DFT results

ZnMgS₂ [P4̄m2, no. 115] by AMSET without the carriers' screening of phonons (r2SCAN's bands fitted to HSE06's, with spin-orbit coupling) -> mobility of holes at 300 K by AMSET 16 cm²/(V s), peak power factor with holes at 300 K by AMSET 7.3 μW/(cm K²), Seebeck coefficient with 10¹⁹ holes per cm³ at 300 K by AMSET 387 μV/K, peak figure of merit with holes at 300 K for an assumed lattice 0.16, mobility of holes at 300 K by AMSET along the second-best axis 17 cm²/(V s), rate at which polar phonons scatter holes in the pure crystal at 300 K 72.4 per ps